r2SCAN predicts that rhombohedral GeTe (-2.4% equibiaxial strain in (10-10)) (remark: doubtful: a label or description may not fit the structure that was computed) has a phonon thermal conductivity perpendicular to the c-axis at 300 K of 3.287 W m-1 K-1 and a phonon thermal conductivity along the c-axis at 300 K of 2.985 W m-1 K-1. In the lab, GeTe (rhombohedral, R3m) shows a thermal conductivity of 8 W/(m K) (300 K, total, p-type with high carrier concentration). In the lab, unstrained GeTe (R3m) shows a thermal conductivity of 2.04 W/(m K) (lattice part).